Formula; Symmetry; Theory; Remark; Result
HfLaO6Ta; Pna21; r2SCAN; -; net magnetic moment per formula unit 0.00 μB
As4MgMn6; P-6m2; r2SCAN; -; total magnetic moment 0.50 μB per formula unit
BaGa2Ni2; Cmcm; r2SCAN; -; total magnetic moment per formula unit 0.00 μB
Sr8V6O19; C2/m; r2SCAN; the magnetic order is undecided; total spin moment 8.00 μB per formula unit
CaPt(CN)2; Cmcm; PBEsol; -; net moment per formula unit 0.00 μB
CsCl-type CuY; -; r2SCAN; -; total spin moment per formula unit 0.00 μB
C3NbTa2; Immm; r2SCAN; -; net moment 0.00 μB per formula unit
CrLaSe3; Pnma; SOGGA; other calculations of this phase find no net moment; net magnetic moment per formula unit 2.99 μB